Calculated properties

1. Ti2NbMo5 (space group P42/mmc): PBEsol cell volume V 247.2 Å³, number of formula units Z 2
2. Sn2GeN4 (space group Imma): PET-MAD-S 1.6 (machine-learned potential) unit cell volume 338.5 Å³, number of atoms in the cell 28